r²SCAN gives Al1 Sc3 Zn3 (space group Imm2) a volume magnetization μ0M of 0.086 T and a Fermi-level spin polarization of 18 %. r²SCAN predicts that Hf1 Mg6 Y1 (space group Cmmm) has an average volume of yttrium atoms by Bader partitioning of 22.1 Å3, an average volume of magnesium atoms by Bader partitioning of 15.1 Å3 and an average volume of hafnium atoms by Bader partitioning of 73.8 Å3. r2SCAN+rVV10 with HSE06 band edges gives the Fe2B(001)/cubic C(100) interface (remark: this method failed a lab check: a barrier's change between two metals on one substrate) a ΦBn of 3.86 eV and a ΦBp of 1.45 eV. r²SCAN predicts that Zr2TiSi2 (space group P4/mbm) has a formation enthalpy of -0.90 eV per atom. r²SCAN predicts that B2 La1 Ni5 (space group Immm) has a C11 of 237 GPa, a C12 of 140 GPa, a C13 of 125 GPa, a C22 of 295 GPa, a C23 of 102 GPa and a C33 of 241 GPa. r²SCAN predicts that Au2 Sc1 Si2 Y1 (space group P3m1) has a (ρλ)_max (worst transport axis) of 136 ×10⁻¹⁶ Ω m². SevenNet-0 (machine-learned potential) gives Ag3 Cu2 Ni1 Sn2 (space group Amm2) a lowest zone-centre optic mode frequency (negative when imaginary) of 14.17 cm-1. HSE predicts that N on O's site in tetragonal BiOCl (space group P4/nmm) has a charge-state transition level (2+/3+) referenced to the VBM of 1.10 eV and a charge-state transition level (2+/3+) under the CBM of 2.48 eV. r²SCAN predicts that Cu3 Fe2 Pt2 (space group C2/m) has a (ρλ)_max (worst transport axis) of 13.0 ×10⁻¹⁶ Ω m² and a spin polarization P of the electric current of 59 %. r2SCAN+rVV10 predicts that ottemannite Sn2S3 (space group Pnma) has a highest phonon frequency ω_max of 323 cm-1, a ⟨ωph⟩ of 186 cm-1, a Debye temperature from the first moment of the phonon density of states of 357 K, a max. phononic bandgap width of 16 cm-1, a zero-point vibrational energy of 34.6 meV per atom and a mass-specific isochoric heat capacity at 298 K of 0.345 kJ/(kg K). r2SCAN+U+rVV10 predicts that I4 Mn1 V1 (space group Fdd2) has a maximal altermagnetic spin-splitting energy of 0.25 eV, an average altermagnetic (AM) splitting of opposite-spin bands of 0.043 eV and an E(lowest non-altermagnetic order) − E(lowest altermagnetic order) of 0.9 meV per magnetic atom. GGA-PBEsol gives ScRhCu2 (space group P4/mmm) a stiffness matrix element C33 of 210.5 GPa, a stiffness matrix element C44 of 96.63 GPa, an orientationally averaged unscreened plasma frequency of 3.293 eV, an unscreened plasma energy in the basal plane of 3.383 eV, a ħω_p,c of 3.105 eV and a ⟨ρλ⟩ (orientational average) of 28.06 10⁻¹⁶ Ω m².